Computed values

optB86b-vdW run on grossular garnet Ca3Al2Si3O12 finished: unit cell volume = 1677 Å³, number of atoms in the cell = 160
DFT (r2SCAN) run on hexagonal TiNiC (P-62m) finished: volume of the conventional unit cell = 86.65 Å³, number of formula units Z = 3
DFT (r2SCAN) run on TiMoRu6 (P4/mmm) finished: volume of the conventional unit cell (8 atoms) = 112.7 Å³
rev-vdW-DF2 run on W2Nb2Se3Te5 (P3m1) finished: cell volume = 291.0 Å³, number of formula units Z = 1, volume per atom = 24.25 Å³
DFT (PBEsol) run on tetragonal Ni2CuSn (P4/mmm) finished: volume of the conventional unit cell = 51.29 Å³, number of atoms in the cell = 4, volume per atom = 12.82 Å³
DFT (PBEsol) run on trigonal Sr3Li2Zn2Sb4 (P-3m1) finished: unit cell volume (Z = 1) = 295.3 Å³
DFT (r2SCAN) run on ScW2Al4 (I4/mmm) finished: volume of the conventional unit cell = 230.8 Å³, number of atoms in the cell = 14, volume per atom = 16.48 Å³
DFT (PBEsol) run on tetragonal Ti3WRu3Co (P4mm) finished: unit cell volume (Z = 1) = 111.1 Å³, volume per atom = 13.89 Å³
RPBE run on alamosite (lead(II) metasilicate) finished: unit cell volume (Z = 12) = 1002 Å³
DFT-LDA run on GeBiSbSe4 (I-4m2) finished: conventional cell volume (Z = 2) = 357.5 Å³
DFT (r2SCAN) run on tetragonal HfTaC2 (I41/amd) finished: unit cell volume = 187.4 Å³, number of atoms in the cell = 16
r2SCAN+U+rVV10 run on NiSeO3 (C2/m) finished: volume of the unit cell (Z = 4) = 258.4 Å³
DFT (r2SCAN) run on tetragonal BaSn2O5 (I-4m2) finished: volume of the conventional unit cell (Z = 20) = 2222 Å³
DFT (PBE) run on bunsenite (nickelous oxide) finished: unit cell volume = 73.68 Å³, number of atoms in the cell = 8
PET-OMat-S (machine-learned potential) run on Cs3BiSbCl9 (P3m1) finished: unit cell volume (14 atoms) = 513.8 Å³
PET-OMat-S (machine-learned potential) run on K4Sb2O5 (Amm2) finished: unit cell volume = 478.8 Å³, number of formula units Z = 2, volume per atom = 21.76 Å³
DFT (PBEsol) run on GaSb (gallium(III) antimonide) finished: unit cell volume (8 atoms) = 228.3 Å³, volume per atom = 28.54 Å³
MACE-MPA-0+D3(BJ) (machine-learned potential) run on cubic spinel cadmium indium oxide finished: conventional cell volume = 794.0 Å³, number of atoms in the cell = 56
r2SCAN-L run on HfZr3C4 (Cmmm) finished: unit cell volume = 206.7 Å³, number of formula units Z = 2
EAM (force field) run on Pt2AgCu2 (I4mm) finished: cell volume = 140.2 Å³, number of atoms in the cell = 10
PBEsol+D3 run on Cs2MgH4 (I4/mmm) finished: conventional cell volume = 254.7 Å³, number of atoms in the cell = 14, volume per atom = 18.19 Å³
optB88-vdW run on tetragonal CdPbS2 (P4/mmm) finished: unit cell volume = 98.05 Å³, number of atoms in the cell = 4
DFT (PBEsol) run on hexagonal ScInS2 (P63/mmc) finished: unit-cell volume (Z = 2) = 171.5 Å³
DFT (r2SCAN) run on tetragonal MgBeSi2P4 (I-4) finished: unit cell volume (16 atoms) = 300.2 Å³
DFT (PBEsol) run on Rh2Ni3 (Immm) finished: cell volume = 117.0 Å³, number of atoms in the cell = 10
DFT (PBEsol) run on 27R-SiC (R3m) finished: conventional cell volume (hexagonal axes) = 557.8 Å³, number of formula units Z = 27
DFT (r2SCAN) run on hexagonal RbAu4Cd6 (P-6m2) finished: cell volume (Z = 1) = 251.7 Å³
HISS run on orthorhombic SnHfO4 (Pmmm) finished: unit-cell volume = 145.7 Å³, number of atoms in the cell = 12
hybrid DFT (HSE06) run on orthorhombic SiN (silicon mononitride) (Cmc21) finished: unit cell volume = 201.1 Å³, number of formula units Z = 8
PET-OMAD-S (machine-learned potential) run on Ti3SiO8 (C2/m) finished: unit cell volume = 232.0 Å³, number of atoms in the cell = 24, volume per atom = 9.665 Å³
r2SCAN+rVV10 run on Bi4MgS7 (Cm) finished: unit cell volume = 589.4 Å³, number of formula units Z = 2, volume per atom = 24.56 Å³
PET-OMat-S (machine-learned potential) run on monoclinic W3CrO12 (Cm) finished: volume of the conventional unit cell (32 atoms) = 452.7 Å³